First-principles data

crystal; space group; method; remark; net moment [μB/formula unit]
hexagonal PbPrCl5; P-6m2; r2SCAN+rVV10; 4f moments left out; 0.00
triclinic CaZnUO5; P-1; r²SCAN; -; 0.00
tetragonal FeRh2Ge; I4/mmm; PBEsol; -; 3.72
orthorhombic Ba3Sc2P4; Pnnm; r²SCAN; -; 0.00
tetragonal Cs2PdF4; P4/mmm; r2SCAN+rVV10; -; 0.00
tetragonal CdTlPbSb; P4/nmm; r²SCAN; -; 0.00
tetragonal YFe4Si2; P4_2/mnm; r²SCAN; "doubtful: it relaxed to a cell whose proportions differ from the given one's by over 8%; another spin order may be lower"; 9.42
Mg2Rh3Si; R-3m; r²SCAN; -; 0.00
monoclinic Cs2CuVO5; P2_1/m; r2SCAN+U; -; 0.00
monoclinic Li3Ti2O5; C2/m; r²SCAN; -; 0.00
Mn3Al4; I4/mmm; revTPSS; the magnetic order is undecided; 0.50
rhombohedral Cd3(CO3)2; R-3c; HSE06; -; 0.00